Computed values

formula & symmetry & case & functional & remark & result \\
\hline
Sc2PTe2 & R-3m & sheet, 1 layer & vdW-DF-C09 & - & density of electronic states g(E) within roughly 0.2 eV on either side of the Fermi level 0.511 states/eV per atom \\
Pt$_6$NiFe & I4/mmm & - & PBEsol & - & density of electronic states g(E) within roughly 0.2 eV on either side of the Fermi level 1.002 states/eV per atom; spin polarization P close to the Fermi level -11.26 %; highest spin moment of any atom 3.102 Bohr magnetons \\
CuSiSO$_2$ & Pmc2$_1$ & - & rMS-RPBEl & - & density of electronic states g(E) within roughly 0.2 eV on either side of the Fermi level 0.306 states/eV per atom; spin polarization P close to the Fermi level -73.39 % \\
CuAgRh$_4$ & Amm2 & - & vdW-DF-C09 & - & density of electronic states g(E) within roughly 0.2 eV on either side of the Fermi level 1.720 states/eV per atom \\
CuHgF5 & C2/m & - & MS1 & - & density of electronic states g(E) within roughly 0.2 eV on either side of the Fermi level 0.205 states/eV per atom; spin polarization P close to the Fermi level 34.14 %; highest spin moment of any atom 1.123 Bohr magnetons \\
In$_5$Ag & Cmmm & - & SCAN+rVV10 & - & density of electronic states g(E) within roughly 0.2 eV on either side of the Fermi level 0.408 states/eV per atom \\
AlGa$_2$Ir$_3$ & P4/mmm & (110)-oriented surface, film thickness 8.5 Å & r2SCAN+SOC & doubtful & density of electronic states g(E) within roughly 0.2 eV on either side of the Fermi level 0.407 states/eV per atom \\
half-Heusler BiPtLu & - & - & LDA & - & density of electronic states g(E) within roughly 0.2 eV on either side of the Fermi level 0.051 states/eV per atom \\
Mn5Al & Cmmm & - & PBEsol+SOC & - & density of electronic states g(E) within roughly 0.2 eV on either side of the Fermi level 1.100 states/eV per atom; highest spin moment of any atom 2.508 Bohr magnetons; maximum absolute m$_{orb}$ over all atomic sites 0.008 Bohr magnetons \\
NiAuSb$_2$ & P$\bar{3}$m1 & - & PBEsol & - & density of electronic states g(E) within roughly 0.2 eV on either side of the Fermi level 0.424 states/eV per atom; mean magnitude of the group velocity on the Fermi surface 7.038 10⁵ m/s; shear modulus (VRH average) 30.88 GPa; E$_{Hill}$ 84.73 GPa; elastic constant C$_{11}$ 155.2 GPa; elastic constant C$_{12}$ 95.99 GPa \\
CoPtNiSi3 & #160 & - & BLYP & - & density of electronic states g(E) within roughly 0.2 eV on either side of the Fermi level 0.504 states/eV per atom \\
Ti2CrZn & P4/mmm & - & AM05 & - & density of electronic states g(E) within roughly 0.2 eV on either side of the Fermi level 0.957 states/eV per atom; mean magnitude of the group velocity on the Fermi surface 2.824 10⁵ m/s \\
PdNb$_2$Zr$_2$ & I4/mmm & - & PBEsol & - & density of electronic states g(E) within roughly 0.2 eV on either side of the Fermi level 0.928 states/eV per atom \\
Sn$_2$AgNi$_3$Sb & Cm & - & r2SCAN+rVV10 & - & density of electronic states g(E) within roughly 0.2 eV on either side of the Fermi level 0.418 states/eV per atom \\
NiPdGe & P4/nmm & +1% [001] uniaxial strain & r2SCAN+rVV10 & - & density of electronic states g(E) within roughly 0.2 eV on either side of the Fermi level 0.164 states/eV per atom; E$_{strain}$ 0.916 meV per atom; σ$_{uniaxial}$ (tensile > 0) 2.127 GPa \\
GaIn$_2$Mg$_3$Ca$_3$ & P$\bar{6}$2m & - & HSE12 & doubtful & density of electronic states g(E) within roughly 0.2 eV on either side of the Fermi level 0.402 states/eV per atom \\
Mo$_2$WNb & F$\bar{4}$3m & (110)-oriented surface, film thickness 6.7 Å & r2SCAN & - & density of electronic states g(E) within roughly 0.2 eV on either side of the Fermi level 1.037 states/eV per atom \\
AuNb$_4$ & Fmmm & - & HSE06 & - & density of electronic states g(E) within roughly 0.2 eV on either side of the Fermi level 0.726 states/eV per atom \\
molybdenum diphosphide & Cmc2$_1$ & - & AM05 & - & density of electronic states g(E) within roughly 0.2 eV on either side of the Fermi level 0.173 states/eV per atom \\
Zr4FeCo & I422 & - & MS2 & - & density of electronic states g(E) within roughly 0.2 eV on either side of the Fermi level 0.836 states/eV per atom \\
ScSi2 & P6/mmm & on the lattice of YSi2 & LDA & - & density of electronic states g(E) within roughly 0.2 eV on either side of the Fermi level 0.673 states/eV per atom; mean magnitude of the group velocity on the Fermi surface 5.717 10⁵ m/s \\
W3Ta2TiAl2 & Pm & - & HSE06 & - & density of electronic states g(E) within roughly 0.2 eV on either side of the Fermi level 0.622 states/eV per atom \\
SnInZn & P4/nmm & same cell size and shape as ZnInGa & r2SCAN & - & density of electronic states g(E) within roughly 0.2 eV on either side of the Fermi level 0.377 states/eV per atom \\
NiPt$_2$RuMo$_4$ & Amm2 & - & PBEsol & - & density of electronic states g(E) within roughly 0.2 eV on either side of the Fermi level 0.980 states/eV per atom \\
Ni$_3$Nb & Pmmn & -2% [100] uniaxial strain & HSE06 & - & density of electronic states g(E) within roughly 0.2 eV on either side of the Fermi level 0.395 states/eV per atom; E$_{strain}$ 4.857 meV per atom; σ$_{uniaxial}$ (tensile > 0) -6.264 GPa \\
Sn$_4$CuPt$_3$Ba$_2$ & P$\bar{4}$m2 & - & r2SCAN-L & - & density of electronic states g(E) within roughly 0.2 eV on either side of the Fermi level 0.503 states/eV per atom \\
Al$_5$FeHf & P4/mmm & under an applied pressure of 10 GPa & PBEsol & - & density of electronic states g(E) within roughly 0.2 eV on either side of the Fermi level 0.367 states/eV per atom \\
SnSTe & P2/m & - & PBEsol & - & density of electronic states g(E) within roughly 0.2 eV on either side of the Fermi level 0.210 states/eV per atom \\
Sc2HfN3 & P-3m1 & - & WC & - & density of electronic states g(E) within roughly 0.2 eV on either side of the Fermi level 0.180 states/eV per atom \\
CdMn$_2$Ge & I4mm & - & r2SCAN & doubtful: the cells may be in different spin or electronic states, so their differences needn't come from the stated change & density of electronic states g(E) within roughly 0.2 eV on either side of the Fermi level 0.523 states/eV per atom; mean magnitude of the group velocity on the Fermi surface 2.403 10⁵ m/s \\
WV$_3$Ta$_2$ & R$\bar{3}$m & (11$\bar{2}$0) biaxial strain, ε = -2% & LDA & doubtful: the average over energy may be far from the value at the Fermi level itself, and can even change the other way & density of electronic states g(E) within roughly 0.2 eV on either side of the Fermi level 0.558 states/eV per atom \\
Mo2WTaP4(11-20) surface & P3m1 & slab thickness = 8.1 Å & r2SCAN & - & density of electronic states g(E) within roughly 0.2 eV on either side of the Fermi level 0.745 states/eV per atom \\